Computed values

SrSbO2Cl (space group Cmcm), at 600 K by r²SCAN => median speed (heat carriers along the best direction) 2.6 km/s, median lifetime (heat carriers along the best direction) 3.1 ps
Pt2SnSe6 (space group C2/m), at 600 K by r2SCAN+rVV10 => median speed (heat carriers along the worst direction) 0.98 km/s, median lifetime (heat carriers along the worst direction) 42 ps
CuInMo2O8 (space group C2/c), at 600 K by r²SCAN => median speed (heat carriers along the worst direction) 1.8 km/s, median lifetime (heat carriers along the worst direction) 2.8 ps
Sr6Co(CN2)2N3 (space group P2_12_12), at 300 K by r²SCAN => median speed (heat carriers along the best direction) 1.6 km/s
MnNb2S6 (space group C2/m), at 300 K by r2SCAN+rVV10 => median speed (heat carriers along the worst direction) 1.6 km/s, median lifetime (heat carriers along the worst direction) 68 ps
SrSnSe3 (space group Pnma), at 300 K by r2SCAN+rVV10 => median speed (heat carriers along the worst direction) 1.6 km/s, median lifetime (heat carriers along the worst direction) 11 ps
NaSmTe2 (space group R-3m), at 300 K by r2SCAN+rVV10 => median speed (heat carriers along the best direction) 1.1 km/s, median lifetime (heat carriers along the best direction) 12 ps
CrSbS3 (chromium antimony trisulfide) (space group Pnma), at 300 K by r2SCAN+rVV10 => median speed (heat carriers along the worst direction) 1.6 km/s, median lifetime (heat carriers along the worst direction) 23 ps